Calculated properties

Q: What does PBEsol+DMFT give for CoNbSe₂ [P-4m2] ((001) biaxial strain, ε∥ = +3.6%, ε⊥ = 0)?
A: The largest lasting moment of a d shell in the paramagnet is 0.565 μB, the largest instantaneous moment of a d shell is 1.726 μB and the mass enhancement of the quasiparticles is 1.718.

Q: What does PBEsol+DMFT give for CCrN₂V₂ [Fmmm]?
A: The largest lasting moment of a d shell in the paramagnet is 0.835 μB, the largest instantaneous moment of a d shell is 2.037 μB and the mass enhancement of the quasiparticles is 1.667.

Task: estimate the PBEsol+DMFT result for Ti7FeIn4N4 [C2/m] (close pair).
Answer: largest lasting moment of a d shell in the paramagnet 2.174 μB and largest instantaneous moment of a d shell 2.562 μB

Task: estimate the PBEsol+DMFT result for a substitutional Ta impurity at the vanadium site in GeSi₅VW₂ [I4mm] (1 in every 4 substituted).
Answer: largest lasting moment of a d shell in the paramagnet 0.165 μB and largest instantaneous moment of a d shell 1.838 μB